Within SevenNet-0 (machine-learned potential), Zr4CN2 (I4/mmm, #139) is found to have a unit cell volume of 202.9 Å³, a number of formula units Z of 2 and a volume per atom of 14.50 Å³. cubic pyrochlore silver metaantimonate was studied in r2SCAN+D4, where its unit cell volume equals 1079 Å³ and its number of formula units Z equals 16.